First-principles data

Task: estimate the r2SCAN meta-GGA result for the (001) surface plane of Nb2 O7 Sr3 (space group I4/mmm) (top layer O, then Sr).
Answer: outward relaxation of surface O atoms relative to the slab center -0.04 Å

Q: What does r2SCAN meta-GGA give for the (100) surface plane of α-Nb2C (space group Pnma) (top layer Nb, then C)?
A: The outward relaxation of surface Nb atoms relative to the slab center is -0.20 Å.

Task: estimate the r2SCAN meta-GGA result for the (101) surface of Mn2Au (space group I4/mmm) (ending in Mn over Au).
Answer: outward relaxation of surface Mn atoms relative to the slab center -0.09 Å

Task: estimate the r2SCAN meta-GGA result for the (111) surface of Rh2ZnGe (space group Fm-3m) (ending in half a plane of Zn over Rh).
Answer: outward relaxation of surface Zn atoms relative to the slab center -0.10 Å

Q: What does r2SCAN meta-GGA give for the (0001) surface of Zr5Sb3S (space group P63/mcm) (ending in half a plane of Zr2S over Zr3Sb3)?
A: The outward relaxation of surface Zr atoms relative to the slab center is -0.28 Å and the outward relaxation of surface S atoms relative to the slab center is -0.06 Å.

Q: What does r2SCAN meta-GGA give for the (100) surface of KVO3 (space group Pbcm) (ending in O over O, V and O)?
A: The outward relaxation of surface O atoms relative to the slab center is -0.46 Å.

Q: What does r2SCAN meta-GGA give for the (101) surface of NdBO3 (space group Pnma) (ending in 2 O over Nd)?
A: The outward relaxation of surface O atoms relative to the slab center is -0.08 Å.

Q: What does r2SCAN meta-GGA give for the (110) surface plane of cubic inverse perovskite Ca3GeO (top layer a half layer of Ca, then CaGeO) (remark: The ionisation energy lies outside the usual range, so it may be wrong)?
A: The outward relaxation of surface Ca atoms relative to the slab center is -0.44 Å.

Q: What does r2SCAN meta-GGA give for the (101) surface plane of Hf1 Si1 W1 (space group Pnma) (top layer HfSi, then Hf)?
A: The outward relaxation of surface Hf atoms relative to the slab center is -0.18 Å and the outward relaxation of surface Si atoms relative to the slab center is 0.03 Å.

Q: What does r2SCAN meta-GGA give for the (010) surface plane of Na2 O3 Zn2 (space group P2_1/c) (top layer Na, then Zn)?
A: The outward relaxation of surface Na atoms relative to the slab center is 0.03 Å.

Q: What does r2SCAN meta-GGA give for the (101) surface plane of In4 Mg1 Sc3 (space group I4/mmm) (top layer a half layer of Mg, then In)?
A: The outward relaxation of surface Mg atoms relative to the slab center is -0.09 Å.

Task: estimate the r2SCAN+rVV10 result for the (210) surface plane of Mg3 Te4 Zn1 (space group P-43m) (top layer a half layer of MgZn, then Te).
Answer: outward relaxation of surface Zn atoms relative to the slab center -1.28 Å and outward relaxation of surface Mg atoms relative to the slab center -1.22 Å

Q: What does r2SCAN+rVV10 give for the (010) surface of Ge4TeSe3 (space group Pmn21) (ending in 2 Ge over 2 Se)?
A: The outward relaxation of surface Ge atoms relative to the slab center is -0.48 Å.

Task: estimate the r2SCAN meta-GGA result for the (001) surface plane of shimazakiite-4O (Ca2B2O5) (top layer O, then Ca).
Answer: outward relaxation of surface O atoms relative to the slab center -0.41 Å

Q: What does r2SCAN meta-GGA give for the (001) surface plane of Al2 O7 Si2 (space group C2/c) (top layer Al, then 2 O)?
A: The outward relaxation of surface Al atoms relative to the slab center is -0.65 Å.

Q: What does r2SCAN meta-GGA give for the (100) surface of C15 TaV2 (space group Fd-3m) (ending in half a plane of V over Ta)?
A: The outward relaxation of surface V atoms relative to the slab center is -0.12 Å.

Q: What does r2SCAN meta-GGA give for the (010) surface plane of Co1 Er3 Si3 (space group C2/m) (top layer Co1 Er3 Si3, then Co1 Er3 Si3)?
A: The outward relaxation of surface Er atoms relative to the slab center is 0.00 Å, the outward relaxation of surface Si atoms relative to the slab center is -0.01 Å and the outward relaxation of surface Co atoms relative to the slab center is -0.23 Å.

Task: estimate the r2SCAN meta-GGA result for the (010) surface plane of orthorhombic Zr2WO4(PO4)2 (top layer 2 O, then 2 O (out of WO2), W (out of WO2) and 2 P).
Answer: outward relaxation of surface O atoms relative to the slab center -0.03 Å

Task: estimate the r2SCAN meta-GGA result for the (11-20) surface plane of B12 Br1 Cs3 H12 (space group R-3m) (top layer a half layer of Cs, then 2 H).
Answer: outward relaxation of surface Cs atoms relative to the slab center -0.29 Å

Task: estimate the r2SCAN meta-GGA result for the (111) surface of Fe3PtN (space group Pm-3m) (ending in half a plane of N over Fe3Pt).
Answer: outward relaxation of surface N atoms relative to the slab center -0.02 Å

Task: estimate the r2SCAN meta-GGA result for the (110) surface plane of In1 Se1 (space group I4/mmm) (top layer In1 Se1, then In1 Se1).
Answer: outward relaxation of surface In atoms relative to the slab center -0.20 Å and outward relaxation of surface Se atoms relative to the slab center 0.03 Å

Task: estimate the r2SCAN meta-GGA result for the (11-21) surface plane of B2 Ir3 Lu1 (space group P6/mmm) (top layer a half layer of Ir, then LuIr2B2).
Answer: outward relaxation of surface Ir atoms relative to the slab center -0.56 Å

Task: estimate the r2SCAN meta-GGA result for the (100) surface plane of Ag16 Ca6 N1 (space group Im-3m) (top layer a half layer of Ca2Ag4, then 4 Ag).
Answer: outward relaxation of surface Ca atoms relative to the slab center -0.13 Å and outward relaxation of surface Ag atoms relative to the slab center -0.09 Å

Q: What does r2SCAN meta-GGA give for the (010) surface of Ni3Pt (space group Pmmm) (ending in half a plane of Ni over NiPt)?
A: The outward relaxation of surface Ni atoms relative to the slab center is -0.15 Å.